Computed values

Task: estimate the r2SCAN+rVV10 shifted to the HSE06 gap result for lead formate (C2H2O4Pb) (P212121).
Answer: onset of direct absorption at 1 per μm 5.39 eV, theoretical onset above band gap 0.18 eV, onset of direct absorption at 10 per μm 5.62 eV, direct absorption at 589 nm 0.00 per μm and efficiency of an ideal solar cell 0.5 μm thick by direct absorption 0.0 %

Task: estimate the r2SCAN+rVV10 shifted to the HSE06 gap result for C28H30N4O14S2 (P-1).
Answer: onset of direct absorption at 1 per μm 4.27 eV, theoretical onset above band gap 0.03 eV, onset of direct absorption at 10 per μm 4.33 eV, direct absorption at 589 nm 0.00 per μm and efficiency of an ideal solar cell 0.5 μm thick by direct absorption 0.0 %